Simulation summary

| Compound | Symmetry | Functional | Result |
|---|---|---|---|
| germanium(IV) nitride | I-43d | r2SCAN | centre wavenumber of the strongest Raman band 234 cm-1; percent of the area under the Raman spectrum due to the strongest band 72; scattering efficiency of the strongest Raman line 150 ×10⁻⁹ per cm per sr; summed Raman efficiency ΣS_i (all peaks) 200 ×10⁻⁹ per cm per sr; mean ε∞ 5.31 |
| MnCr2GeS6 | R3 | r2SCAN | energy above hull (E_hull) 118 meV/atom; atomization energy per atom 3.96 eV/atom; density 3.97 g/cm3 |